r2SCAN with spin–orbit coupling predicts that hole transport in hexagonal SnHgYb [P63mc, No. 186] (remark: The undoped crystal's own electrons and holes change the coefficient by 10 μV/K or more up to 10²¹ per cm³ at 300 K, up to 10²¹ at 600 K and up to 10²¹ at 900 K, and the second set's often at heavier doping and lower temperature too. Those values, of which some even have their sign reversed, hang on the overlap, and on giving electrons and holes the same relaxation time. r2SCAN can close a real gap) has a Seebeck coefficient at 900 K (doping 1e+18 per cm³) of -75 μV/K, a Seebeck coefficient at 900 K (doping 1e+19 per cm³) of -75 μV/K, a Seebeck coefficient at 900 K (doping 1e+20 per cm³) of -76 μV/K and a Seebeck coefficient at 900 K (doping 1e+21 per cm³) of -81 μV/K.
r2SCAN gives Zr3Ir2AuZn3 [P-62m] a states at the Fermi level of 0.51 per eV per atom.
r2SCAN+rVV10 with HSE06 band edges predicts that a lanthanum dopant on a mercury site in cubic ordered Mg0.25Hg0.75S [P-43m, No. 215] has a transition level above valence band (+1/0) of 1.36 eV and a transition level below conduction band (+1/0) of 0.01 eV.
HSE06 gives S vacancy in HgCdS2 [Pmn21] (site 2a at 0 0.08 0.62) (remark: further charges may be stable) a transition level above valence band (+2/0) of 0.95 eV and a transition level below conduction band (+2/0) of 0.29 eV.
r2SCAN predicts that tetragonal ordered CaPt2Ge0.5Si1.5 [P-4m2, No. 115] has an interband ε2 (0.5 eV) of 42, an interband ε2 (0.75 eV) of 59, an interband ε2 (1 eV) of 46, an interband ε2 (1.25 eV) of 31, an interband ε2 (1.5 eV) of 23 and an interband ε2 (2 eV) of 12.
r2SCAN gives tetragonal Ni2Ca5Sb [I4/mcm, No. 140] a plasma frequency of 2.13 eV, a rms Fermi velocity of 3.04 ×10⁵ m/s, a resistivity times mean free path of 34.9 ×10⁻¹⁶ Ω m², a lowest plasma frequency of 1.26 eV, a highest plasma frequency of 2.46 eV and a resistivity times mean free path along best axis of 27.0 ×10⁻¹⁶ Ω m².
PBEsol+DMFT gives orthorhombic NiPtB2 [Pmn21, No. 31] a largest lasting moment of a d shell in the paramagnet of 0.048 μB, a largest instantaneous moment of a d shell of 1.043 μB and a mass enhancement of the quasiparticles of 1.100.
r2SCAN gives tetragonal Zn7PdSr2 [P-4m2, No. 115] a shear modulus of 18.3 GPa, a Young's modulus of 49.8 GPa, a Poisson ratio of 0.36, a density of 6.16 g/cm³, a hydrostatic bulk modulus of 59.5 GPa and a universal anisotropy index of 0.70.
r2SCAN gives AgAuIn2O4 [P-6m2] an absorption of a small sphere in water (400 to 700 nm) of 0.56 μm²/μm³ and an absorption of a small sphere in water (700 to 1350 nm) of 0.07 μm²/μm³.
r2SCAN+U gives trigonal UTlNaBr6 [P-31c, No. 163] an electron density of states mass of 14 m_e, an effective density of conduction states at 300 K of 1.3e+21 per cm³, a distance to the next conduction band of its spin of 0.00 eV, a distance to the conduction bottom of the other spin of 1.01 eV, a hole mass of 2.1 m_e and a hole density of states mass of 1.3 m_e.
PBEsol+DMFT gives a neutral B interstitial in Mn2Rh6B [Fm-3m] (36-atom cell) a largest lasting moment of a d shell in the paramagnet of 3.911 μB and a largest instantaneous moment of a d shell of 4.029 μB.
r2SCAN+rVV10 with HSE06 band edges predicts that Al on Zn's site in Mg2CdZnSe4 [I-42m] has a transition level above valence band (+1/0) of 2.68 eV and a transition level below conduction band (+1/0) of 0.04 eV.
r2SCAN predicts that tetragonal Ir6TaZr [P4/mmm, No. 123] has an absorption of a small sphere in water (400 to 700 nm) of 6.8 μm²/μm³ and an absorption of a small sphere in water (700 to 1350 nm) of 4.8 μm²/μm³.
PET-MAD-S 1.6+D3(BJ) (machine-learned potential) predicts that trigonal Ga4InBSb6 [P3m1, No. 156] has a volume of 27.5 Å³ per atom.
HSE06 with spin–orbit coupling predicts that trigonal Sn2Bi2Se5 [P-3m1, No. 164] has a undoped Seebeck coefficient with scattering by density of states (300 K) of -214 μV/K, a undoped Seebeck coefficient with scattering by density of states (600 K) of -106 μV/K and a undoped Seebeck coefficient with scattering by density of states (900 K) of -89 μV/K.
r2SCAN+rVV10 gives monoclinic MgSbS2I [C2/m, No. 12] an electron mass within layers of 0.36 m_e, an electron density of states mass of 1.4 m_e, an effective density of conduction states at 300 K of 4.1e+19 per cm³, a distance to the next conduction band of 0.56 eV, a hole mass of 0.87 m_e and a hole mass within layers of 0.90 m_e.
r2SCAN gives monoclinic ZrSr3Na2O6 [C2/m, No. 12] an energy above hull of 70 meV/atom, a cohesive energy of 5.34 eV/atom and a density of 4.66 g/cm³.
r2SCAN+rVV10 with HSE06 band edges gives S on F's site in C32H22F10N2O6 [P-1] (site 2i at 0.26 0.74 0.56) a unpaired electrons (charge +1) of 0.00, a unpaired electrons (charge 0) of 1 and a unpaired electrons (charge -1) of 0.00.
r2SCAN+SOC gives a neutral native aluminum interstitial in orthorhombic ordered In0.8Al0.2P0.8Sb0.2 [Imm2, No. 44] (30-site supercell, all Δμ = 0 relative to the elemental phases) (remark: doubtful: it includes the strain energy of another functional's geometry) a defect formation energy of 3.02 eV.
TASK gives tetragonal GaCrBr2F [P4/mmm, No. 123] ((110)-layered antiferromagnetic order) a net moment of 0.00 μB per atom.
r2SCAN with hybrid band edges predicts that amorphous Hf2La2O7 on Ge(001) (remark: a learned potential made the glass; this method failed its lab check) has a hole barrier of 2.43 eV and a photoemission threshold of 3.30 eV.
r2SCAN predicts that tetragonal Cu3NaRb4F12 [I4/mmm, No. 139] has a hole mass (in the ab plane) of 0.73 m_e and a hole mass (along c) of 3.5 m_e.
a search for hops corrected in HSE06 (with a learned potential, which alone relaxed some or all structures) predicts that orthorhombic silver tantalate [Pnma, No. 62] (ion: O, by: vacancy, directions: 1) (remark: here with no correction for the supercell's size) has a migration barrier for O by vacancies along the easiest path, by HSE06 of 0.52 eV.
PBEsol gives Tl2HgSiSe4 [I-42m] (at 1 GPa) a volume of 25.4 Å³ per atom.